Computed values

[Boltzmann equation in PET-MAD, on a structure that the potential relaxed and DFT didn't] AlHgCsTe3 [C2/c], temperature: 300: coherence fraction κ_C/κ_L at 300 K (MLIP, BTE) = 31.00 %, 4ph share of the total scattering rate of heat-carrying phonons at 300 K (phonon BTE with an ML potential) = 17.0 %, phonon mean free path at 50% cumulative lattice thermal conductivity at 300 K (BTE, machine-learning potential) = 7.8 nm, κ_lat (a axis, 300 K, MLIP-BTE) = 0.32 W m-1 K-1, b-axis lattice thermal conductivity at 300 K (machine-learned interatomic potential, phonon BTE) = 0.24 W m-1 K-1, lattice thermal conductivity along the c axis at 300 K (BTE, MLIP) = 0.35 W m-1 K-1